Calculated properties

La5Pt2Sn (space group I4/mcm, tetragonal) / r²SCAN / field gradient Vzz (Sn) -3.79 ×10²¹ V/m² / field gradient's asymmetry (Sn) 0.00
Tl3La2PuTe6 (space group C2/m, monoclinic) / r²SCAN+rVV10 / field gradient Vzz (La) 1.47 ×10²¹ V/m² / field gradient's asymmetry (La) 0.06 / quadrupole coupling size (La) 7.34 MHz / highest NQR line (La) 1.57 MHz
Cu2RuCl6 (space group R-3) / r²SCAN+rVV10 / field gradient Vzz (Cu) 3.65 ×10²¹ V/m² / field gradient's asymmetry (Cu) 0.00 / quadrupole coupling size (Cu) 19.4 MHz / highest NQR line (Cu) 9.70 MHz / field gradient Vzz (Ru) 4.90 ×10²¹ V/m² / field gradient's asymmetry (Ru) 0.00
MnIn2SnCl6 (space group R-3, rhombohedral) / r²SCAN+U+rVV10 / field gradient Vzz (Mn) 0.049 ×10²¹ V/m² / field gradient's asymmetry (Mn) 0.06 / quadrupole coupling size (Mn) 0.395 MHz / highest NQR line (Mn) 0.118 MHz / field gradient Vzz (In) 0.64 ×10²¹ V/m² / field gradient's asymmetry (In) 0.00
Ti3SnN2 (space group P63/mmc, hexagonal) / r²SCAN / field gradient Vzz (Sn) -26.9 ×10²¹ V/m² / field gradient's asymmetry (Sn) 0.00 / field gradient Vzz (N) -0.17 ×10²¹ V/m² / field gradient's asymmetry (N) 0.00 / quadrupole coupling size (N) 0.083 MHz / highest NQR line (N) 0.062 MHz
ZnNiTiO4 (space group Imma, orthorhombic) / r²SCAN+U / field gradient Vzz (Zn) -1.67 ×10²¹ V/m² / field gradient's asymmetry (Zn) 0.95 / quadrupole coupling size (Zn) 4.92 MHz / highest NQR line (Zn) 1.31 MHz / field gradient Vzz (Ni) 3.45 ×10²¹ V/m² / field gradient's asymmetry (Ni) 0.10
Rb4U3SnS12 (space group Im-3m, cubic) / r²SCAN+rVV10 / field gradient Vzz (Rb) 0.39 ×10²¹ V/m² / field gradient's asymmetry (Rb) 0.00 / quadrupole coupling size (Rb) 1.25 MHz / highest NQR line (Rb) 0.625 MHz / field gradient Vzz (Sn) 0.00 ×10²¹ V/m²
Sr5In2As6 (space group Pbam, orthorhombic) / r²SCAN+rVV10 / field gradient Vzz (In) 11.2 ×10²¹ V/m² / field gradient's asymmetry (In) 0.09 / quadrupole coupling size (In) 209 MHz / highest NQR line (In) 34.8 MHz
LaRhSn3 (space group P2/m, monoclinic) / r²SCAN / field gradient Vzz (La) 4.44 ×10²¹ V/m² / field gradient's asymmetry (La) 0.63 / quadrupole coupling size (La) 22.1 MHz / highest NQR line (La) 4.54 MHz / field gradient Vzz (Rh) -3.03 ×10²¹ V/m² / field gradient's asymmetry (Rh) 0.13
CuHgCr4S8 (space group F-43m, cubic) / r²SCAN / field gradient Vzz (Cu) 0.00 ×10²¹ V/m² / field gradient Vzz (Hg) 0.00 ×10²¹ V/m² / field gradient Vzz (Cr) -0.91 ×10²¹ V/m² / field gradient's asymmetry (Cr) 0.00 / quadrupole coupling size (Cr) 3.30 MHz / highest NQR line (Cr) 1.65 MHz
BaSr2AlO4F (space group I4/mcm, tetragonal) / r²SCAN / field gradient Vzz (O) -2.15 ×10²¹ V/m² / field gradient's asymmetry (O) 0.24 / quadrupole coupling size (O) 1.33 MHz / highest NQR line (O) 0.394 MHz / field gradient Vzz (F) -0.25 ×10²¹ V/m² / field gradient's asymmetry (F) 0.00
Y3Sc2Rh3 (space group Cmcm, orthorhombic) / r²SCAN / field gradient Vzz (Sc) 0.74 ×10²¹ V/m² / field gradient's asymmetry (Sc) 0.81 / quadrupole coupling size (Sc) 3.95 MHz / highest NQR line (Sc) 0.786 MHz
LaCeO2Br2 (space group P4mm) / r²SCAN+rVV10 / field gradient Vzz (La) 9.10 ×10²¹ V/m² / field gradient's asymmetry (La) 0.01 / quadrupole coupling size (La) 45.3 MHz / highest NQR line (La) 9.71 MHz / field gradient Vzz (O) -0.40 ×10²¹ V/m² / field gradient's asymmetry (O) 0.60
Cs2BeTe2 (space group Ibam, orthorhombic) / r²SCAN+rVV10 / field gradient Vzz (Cs) -4.64 ×10²¹ V/m² / field gradient's asymmetry (Cs) 0.66 / quadrupole coupling size (Cs) 0.385 MHz / highest NQR line (Cs) 0.079 MHz / field gradient Vzz (Be) 0.05 ×10²¹ V/m² / field gradient's asymmetry (Be) 0.93
alpha-chromium(III) oxyhydroxide (space group R3m, rhombohedral) / r²SCAN+U+rVV10 / field gradient Vzz (Cr) 1.32 ×10²¹ V/m² / field gradient's asymmetry (Cr) 0.35 / quadrupole coupling size (Cr) 4.80 MHz / highest NQR line (Cr) 2.45 MHz / field gradient Vzz (H) 1.46 ×10²¹ V/m² / field gradient's asymmetry (H) 0.00
LaCu2GeN (space group Cmcm) / r²SCAN / field gradient Vzz (La) 17.7 ×10²¹ V/m² / field gradient's asymmetry (La) 0.65 / quadrupole coupling size (La) 87.9 MHz / highest NQR line (La) 18.0 MHz / field gradient Vzz (Cu) -4.34 ×10²¹ V/m² / field gradient's asymmetry (Cu) 0.32